EuPdPt in Imma / r²SCAN / permittivity at 633 nm (ε1): -0.56 / permittivity at 633 nm (ε2): 25
Y2Zn15Al2 in R-3m / r²SCAN / permittivity at 633 nm (ε1): 0.35 / permittivity at 633 nm (ε2): 41
ScMg2Pd5 in I4/mmm / r²SCAN / permittivity at 633 nm (ε1): 5.1 / permittivity at 633 nm (ε2): 21
TiTaPt2 in P4/mmm / r²SCAN / permittivity at 633 nm (ε1): -10 / permittivity at 633 nm (ε2): 25
IrAuSn4 in P4/mmm / r²SCAN / permittivity at 633 nm (ε1): -2.3 / permittivity at 633 nm (ε2): 25
Ca4CuZn3 in Pmm2 / r²SCAN / permittivity at 633 nm (ε1): -11 / permittivity at 633 nm (ε2): 7.3
YPd3B in P4mm / r²SCAN / permittivity at 633 nm (ε1): -1.5 / permittivity at 633 nm (ε2): 22
alpha-thorium dicarbide / r²SCAN / permittivity at 633 nm (ε1): -6.2 / permittivity at 633 nm (ε2): 13
IrAgIn4 in I4/mcm / r²SCAN / permittivity at 633 nm (ε1): -5.1 / permittivity at 633 nm (ε2): 12
La3Cu4Ge4 in Immm / r²SCAN / permittivity at 633 nm (ε1): 4.2 / permittivity at 633 nm (ε2): 14
TiRh4Zn2Ge in P4/mmm / r²SCAN / permittivity at 633 nm (ε1): 15 / permittivity at 633 nm (ε2): 21
Y2MgSn2 in Immm / r²SCAN / permittivity at 633 nm (ε1): 5.3 / permittivity at 633 nm (ε2): 17